Simulation summary

crystal & space group & functional & result \\
\hline
Ba$_{5}$SnZn$_{2}$ & No. 140 & r²SCAN & Fermi-level density of states g(E$_{F}$) in the presence of SOC 0.67 per eV per atom \\
CoSiTa$_{4}$ & No. 124 & r²SCAN & Fermi-level density of states g(E$_{F}$) in the presence of SOC 0.68 per eV per atom; cohesive energy with SOC 6.97 eV/atom \\
AgAl$_{2}$AuSr & No. 44 & r²SCAN & Fermi-level density of states g(E$_{F}$) in the presence of SOC 0.39 per eV per atom \\
BPd$_{4}$Pt$_{2}$Y$_{2}$ & No. 123 & r²SCAN & Fermi-level density of states g(E$_{F}$) in the presence of SOC 0.33 per eV per atom \\
AlTh$_{2}$ & No. 140 & r²SCAN & Fermi-level density of states g(E$_{F}$) in the presence of SOC 0.92 per eV per atom \\
Am$_{2}$Bi & No. 139 & r2SCAN+rVV10 & Fermi-level density of states g(E$_{F}$) in the presence of SOC 0.99 per eV per atom \\
IrRuZnZr & No. 47 & r²SCAN & Fermi-level density of states g(E$_{F}$) in the presence of SOC 0.59 per eV per atom; cohesive energy with SOC 5.43 eV/atom \\
Ce$_{3}$K$_{3}$PbS$_{8}$ & No. 166 & r2SCAN+rVV10 & Fermi-level density of states g(E$_{F}$) in the presence of SOC 0.97 per eV per atom \\
Y3Au4Si4 & Immm & r²SCAN & Fermi-level density of states g(E$_{F}$) in the presence of SOC 0.32 per eV per atom \\
CuFe$_{2}$Pt & No. 65 & r²SCAN & Fermi-level density of states g(E$_{F}$) in the presence of SOC 0.51 per eV per atom; cohesive energy with SOC 4.69 eV/atom \\
SrCa2LaIr & P4/mmm & r²SCAN & Fermi-level density of states g(E$_{F}$) in the presence of SOC 0.73 per eV per atom \\
Ba2AgAu3As4 & P-4m2 & r²SCAN & Fermi-level density of states g(E$_{F}$) in the presence of SOC 0.41 per eV per atom \\
Ta3Nb4W4 & C2/m & r²SCAN & Fermi-level density of states g(E$_{F}$) in the presence of SOC 0.91 per eV per atom; cohesive energy with SOC 7.16 eV/atom \\
Sn5AsSe4 & I4/m & r2SCAN+rVV10 & Fermi-level density of states g(E$_{F}$) in the presence of SOC 0.30 per eV per atom \\
Ag$_{2}$GaSn & No. 123 & r²SCAN & Fermi-level density of states g(E$_{F}$) in the presence of SOC 0.30 per eV per atom \\
AsC$_{2}$GaTa$_{4}$ & No. 187 & r²SCAN & Fermi-level density of states g(E$_{F}$) in the presence of SOC 0.28 per eV per atom \\
In$_{2}$Rh$_{3}$Sb & No. 63 & r²SCAN & Fermi-level density of states g(E$_{F}$) in the presence of SOC 0.33 per eV per atom \\
NS$_{3}$Te$_{3}$Y$_{8}$ & No. 166 & r2SCAN+rVV10 & Fermi-level density of states g(E$_{F}$) in the presence of SOC 0.36 per eV per atom \\
As$_{3}$Bi$_{4}$S & No. 6 & r2SCAN+rVV10 & Fermi-level density of states g(E$_{F}$) in the presence of SOC 0.34 per eV per atom \\
NiO$_{6}$PtTa & No. 102 & r2SCAN+U & Fermi-level density of states g(E$_{F}$) in the presence of SOC 0.39 per eV per atom \\
FeHf$_{6}$P$_{2}$ & No. 189 & r²SCAN & Fermi-level density of states g(E$_{F}$) in the presence of SOC 0.65 per eV per atom; cohesive energy with SOC 6.00 eV/atom \\
PPt$_{3}$Sr & No. 99 & r²SCAN & Fermi-level density of states g(E$_{F}$) in the presence of SOC 0.64 per eV per atom \\
AuLa$_{6}$Rh$_{3}$ & No. 11 & r²SCAN & Fermi-level density of states g(E$_{F}$) in the presence of SOC 0.58 per eV per atom \\
AlPtSc$_{2}$ & No. 123 & r²SCAN & Fermi-level density of states g(E$_{F}$) in the presence of SOC 0.34 per eV per atom; cohesive energy with SOC 5.09 eV/atom \\